Calculated properties

r2SCAN meta-GGA run on BaDy2O4 in Pnma finished: conventional cell volume = 435.1 Å³, number of atoms in the cell = 28, volume per atom = 15.54 Å³